At the r2SCAN with HSE06 band edges level, copper at an interstitial site (Cu_i) in wurtzite beryllium oxide (remark: further charges may be stable) shows a (3+/2+) defect level above the top of the valence band of 0.68 eV, a (3+/2+) defect level below the bottom of the conduction band of 8.89 eV, a (0/−) defect level above the top of the valence band of 7.34 eV and a (0/−) defect level below the bottom of the conduction band of 2.23 eV.